{"compound": "YAlO3", "space_group": "Pnma", "method": "mBEEF", "cell volume V (Z = 4) [Å³]": 203.9}
{"compound": "Ho₂RuPt", "space_group": "Fm3̄m", "method": "r2SCAN", "conventional cell volume (Z = 4) [Å³]": 314.6}
{"compound": "Sb₄SiSe₇S", "space_group": "R3m", "method": "HSE06", "cell volume (hexagonal axes) [Å³]": 1113, "number of formula units Z": 3}
{"compound": "Sr₄PBr₅", "space_group": "C2/m", "method": "PET-MAD-S 1.6 (machine-learned potential)", "volume of the conventional unit cell (20 atoms) [Å³]": 715.2, "volume per atom [Å³]": 35.76}
{"compound": "Sc₈FeCu₂", "space_group": "C2/m", "method": "r2SCAN", "unit cell volume (Z = 2) [Å³]": 439.1, "volume per atom [Å³]": 19.96}
{"compound": "Rb₃PaU₂S₆", "space_group": "C2/m", "method": "r2SCAN+rVV10", "unit cell volume (24 atoms) [Å³]": 663.4}
{"compound": "BaCaAuO₂Cl", "space_group": "P2/m", "method": "HSE06", "unit cell volume [Å³]": 270.9, "number of formula units Z": 2}
{"compound": "monoclinic bismuth manganite", "space_group": "C2/c", "method": "PBE", "cell volume (40 atoms) [Å³]": 499.6}
{"compound": "Cs₃CuPdS₄", "space_group": "Cmcm", "method": "r2SCAN", "unit cell volume (Z = 4) [Å³]": 1143}
{"compound": "BaSrZr₂Se₆", "space_group": "P6̄m2", "method": "PET-OMat-S (machine-learned potential)", "unit-cell volume [Å³]": 284.2, "number of formula units Z": 1}
{"compound": "silver bismuth telluride", "space_group": "R3̄m", "method": "r2SCAN", "unit cell volume (hexagonal axes, 12 atoms) [Å³]": 355.4, "volume per atom [Å³]": 29.62}
{"compound": "Al₂Sn₄O₁₁", "space_group": "P1̄", "method": "r2SCAN+D3(BJ)", "volume of the conventional unit cell [Å³]": 210.3, "number of atoms in the cell": 17}
{"compound": "Ca2OTe", "space_group": "I-42d", "method": "TM", "unit cell volume (16 atoms) [Å³]": 384.3, "volume per atom [Å³]": 24.02}
{"compound": "TlAc2OsO8", "space_group": "P-1", "method": "r2SCAN", "conventional cell volume (Z = 1) [Å³]": 183.2, "volume per atom [Å³]": 15.27}
{"compound": "LuEu₂Ge₃", "space_group": "Fddd", "method": "PBE+U", "volume of the unit cell (96 atoms) [Å³]": 2509}
{"compound": "SrO", "space_group": "P42/mnm", "method": "SevenNet-0 (machine-learned potential)", "volume of the unit cell (8 atoms) [Å³]": 186.0, "volume per atom [Å³]": 23.24}
{"compound": "Ni₃SbSn₂", "space_group": "P6/mmm", "method": "SevenNet-l3i5 (machine-learned potential)", "unit cell volume [Å³]": 107.4, "number of formula units Z": 1}
{"compound": "α-cesium lead iodide", "method": "PBEsol", "cell volume V [Å³]": 245.3, "number of formula units Z": 1}
{"compound": "Ca₂PdAu", "space_group": "Amm2", "method": "rSCAN", "unit cell volume [Å³]": 195.1, "number of formula units Z": 2}
{"compound": "Ti", "space_group": "P6/mmm", "method": "PET-MAD-S 1.6 (machine-learned potential)", "volume of the unit cell (3 atoms) [Å³]": 51.37}
{"compound": "KTlS2", "space_group": "P-6m2", "method": "TPSSh", "volume of the unit cell [Å³]": 124.8, "number of formula units Z": 1}
{"compound": "zinc blende Si₀.₅Ge₀.₅", "method": "Tersoff (force field)", "unit cell volume [Å³]": 170.2, "number of atoms in the cell": 8}
{"compound": "B2 LuMg", "space_group": "Pm-3m", "method": "r2SCAN", "conventional cell volume (Z = 1) [Å³]": 51.38}
{"compound": "WVMo₂S₈", "space_group": "P6̄m2", "method": "rVV10", "cell volume (12 atoms) [Å³]": 220.7}
{"compound": "Ba₂HfAs₃", "space_group": "Cmcm", "method": "r2SCAN+rVV10", "volume of the conventional unit cell [Å³]": 719.0, "number of atoms in the cell": 24}
{"compound": "Mg₃SnS₄", "space_group": "P4/mmm", "method": "PET-OMAD-S (machine-learned potential)", "unit cell volume (Z = 1) [Å³]": 153.8}
{"compound": "InBP₂", "space_group": "P3m1", "method": "PET-OMat-S (machine-learned potential)", "volume of the conventional unit cell (8 atoms) [Å³]": 144.9, "volume per atom [Å³]": 18.11}
{"compound": "TiTeO₅", "space_group": "P2₁/c", "method": "r2SCAN+rVV10", "unit cell volume [Å³]": 306.9, "number of formula units Z": 4}
{"compound": "Ga₂NP", "space_group": "P3m1", "method": "PBEsol", "unit cell volume (Z = 1) [Å³]": 62.09}
{"compound": "In₃SbAs₂", "space_group": "Imm2", "method": "r2SCAN", "cell volume [Å³]": 367.6, "number of atoms in the cell": 12}
{"compound": "bcc iron", "space_group": "Im3̄m", "method": "SevenNet-l3i5 (machine-learned potential)", "unit cell volume [Å³]": 22.97, "number of atoms in the cell": 2}
{"compound": "Li11TiP5", "space_group": "Cm", "method": "PBEsol", "unit cell volume [Å³]": 508.0, "number of formula units Z": 2, "volume per atom [Å³]": 14.94}